PBEsol gives a S-for-O substitution (4-fold site) in O4Ti3 (I4/mmm) (1 in 20) a substitution energy of 4.2 eV.
HSE06 gives a Co-for-Pt substitution in PtZn3 (Pm-3m) (1 in 8) a substitution energy of 2.4 eV.
MACE-MPA-0 (machine-learned potential) predicts that a Sb-for-Te substitution in Hf3S5Te (P3m1) (1 in 4) (remark: doubtful: it includes the strain energy of another functional's geometry) has a substitution energy of 1.2 eV.
MACE-MPA-0 (machine-learned potential) gives a Cu-for-Zn substitution (site 1 of 2) in Cd2O5Zn3 (Imm2) (1 in 9) a substitution energy of 2.3 eV.
PBEsol gives a Co-for-Ge substitution in GeO3Zn ilmenite (1 in 8) (remark: doubtful) a substitution energy of 2.7 eV.
r2SCAN predicts that Pb substituting for Sn (site 2 of 2) in MgSn4Te5 (C2/m) (1 in 12) (remark: doubtful: it includes the strain energy of another functional's geometry) has a substitution energy of -0.5 eV.
PET-OMAD-S (machine-learned potential) predicts that Sn substituting for In (site 1 of 2) in In3Te4 (R-3m) (1 in 12) (remark: doubtful: it includes the strain energy of another functional's geometry) has a substitution energy of 0.1 eV.
PBEsol gives Co substituting for Ni (site 1 of 2) in PtNi2Cu3Al6 (P4mm) (1 in 8) a substitution energy of 0.2 eV.
r2SCAN predicts that a Pb-for-In substitution (site 1 of 2) in Au12CuIn3 (P4/mmm) (1 in 6) has a substitution energy of 0.9 eV.
r²SCAN+SOC gives a Nb-for-Ta substitution in C4Si3Ta (Amm2) (1 in 4) (remark: doubtful: it includes the strain energy of another functional's geometry) a substitution energy of 0.2 eV.
HSE06 gives C substituting for N (site 4 of 6) in Sc2In3AlN6 (Pmm2) (1 in 12) (remark: doubtful: the run may have ended in a false, metastable or unconverged electronic or spin state) a substitution energy of 4.0 eV.
SevenNet-0 (machine-learned potential) gives S substituting for C in Y3SnC (R-3m) (1 in 7) a substitution energy of -2.4 eV.
PBEsol predicts that an In-for-Mg substitution in Ga2MgSe2Te2 (C2) (1 in 5) (remark: doubtful) has a substitution energy of 1.8 eV.
HSE06 gives a Bi-for-Pb substitution in Hg3PbTe4 (P-43m) (1 in 4) (remark: doubtful: it includes the strain energy of another functional's geometry) a substitution energy of 0.8 eV.
PET-OMat-S (machine-learned potential) predicts that a La-for-Pu substitution in H3Pu (P6_3/mmc) (1 in 6) has a substitution energy of -0.4 eV.
r²SCAN+rVV10 predicts that Bi substituting for Se (site 2 of 3) in Ta2PdSe6 (C2/m) (1 in 18) (remark: doubtful: it includes the strain energy of another functional's geometry) has a substitution energy of 2.1 eV.